GGA-PBE run on GeSc2SeTe3 (Imm2) finished: unit cell volume = 393.7 Å³, number of formula units Z = 2, volume per atom = 28.12 Å³
r²SCAN run on LiS₂Sb (C2/c, monoclinic) finished: unit cell volume (Z = 4) = 339.1 Å³
GGA-PBEsol run on AgCu2AuSn2 (I4mm) finished: unit cell volume = 213.5 Å³, number of atoms in the cell = 12
SevenNet-0 (machine-learned potential) run on Cu₂GaZr (Fm3̄m, cubic) finished: unit cell volume = 244.1 Å³, number of formula units Z = 4, volume per atom = 15.26 Å³
r2SCAN+rVV10 run on rhombohedral K2Sn2O3 (R-3m) finished: unit cell volume (hexagonal axes) = 435.8 Å³, number of formula units Z = 3
CHGNet 0.3.0 (machine-learned potential) run on anti-K2NiF4-type Ca₄OSb₂ finished: unit cell volume (14 atoms) = 359.0 Å³
r²SCAN run on ClO₂PbY (I4mm, tetragonal) finished: unit cell volume = 195.3 Å³, number of atoms in the cell = 10, volume per atom = 19.53 Å³
GGA-PBE run on Cu (Fm3̄m, cubic) finished: unit cell volume (4 atoms) = 48.68 Å³, volume per atom = 12.17 Å³
r²SCAN run on LiMo6S8 (R-3) finished: unit cell volume (hexagonal axes, Z = 3) = 820.4 Å³
r2SCAN+rVV10 run on SiTa₃Te₆ (Pnma, orthorhombic) finished: unit cell volume = 1042 Å³, number of formula units Z = 4
r²SCAN run on GeO₆RuSi (P2₁, monoclinic) finished: unit cell volume (Z = 8) = 859.7 Å³
r2SCAN+rVV10 run on AsHgSb (P3m1, trigonal) finished: unit cell volume (Z = 1) = 77.07 Å³
MS2 run on CaGeO₆Sn₂ (P4/mmm, tetragonal) finished: unit cell volume (10 atoms) = 129.4 Å³
rev-vdW-DF2 run on rocksalt OZn finished: unit cell volume (Z = 4) = 79.92 Å³, volume per atom = 9.990 Å³
r²SCAN run on GaSc₆Si (P6̄m2, hexagonal) finished: unit cell volume = 163.8 Å³, number of atoms in the cell = 8
HSE run on FeGa2Se4 (P-42m) (remark: not the ground state) finished: unit cell volume = 172.8 Å³, number of atoms in the cell = 7, volume per atom = 24.69 Å³
r2SCAN+rVV10 run on Ca3MgTe4 (Cmmm) finished: unit cell volume = 487.8 Å³, number of formula units Z = 2
SevenNet-0 (machine-learned potential) run on Ag₇Al₆Au (Amm2, orthorhombic) finished: unit cell volume (28 atoms) = 473.3 Å³
RPBE run on Al₂BiLaO₆ (Fm3̄m, cubic) finished: unit cell volume (Z = 4) = 452.5 Å³
PET-OMat-S (machine-learned potential) run on Ga₂Pt₃Zn (P4/mmm, tetragonal) finished: unit cell volume (Z = 1) = 90.75 Å³
EAM (force field) run on Cu₄Ni (I4/mmm, tetragonal) finished: unit cell volume (10 atoms) = 117.2 Å³
GGA-PBEsol run on La₄Sb₃ (I4/mmm, tetragonal) finished: unit cell volume = 920.6 Å³, number of atoms in the cell = 28, volume per atom = 32.88 Å³
r²SCAN run on AlMo (P4/nmm, tetragonal) finished: unit cell volume (4 atoms) = 60.89 Å³
GGA-PBEsol run on ordered Ta₀.₅Nb₀.₅N (Imm2, orthorhombic) finished: unit cell volume = 85.07 Å³, number of atoms in the cell = 8